SrTi<sub>4</sub>O<sub>8</sub>(001) [P-1], terminated by half a layer of Sr, with 3 O beneath, from the bulk band edges; r2SCAN+U (remark: The ionisation energy lies outside the usual range, so it may be wrong); surface ionization energy: 1.42 eV
sillimanite-type LiZn(SO<sub>4</sub>)F(001), terminated by 2 O, with Zn beneath, from the bulk band edges; HSE; surface ionization energy: 8.59 eV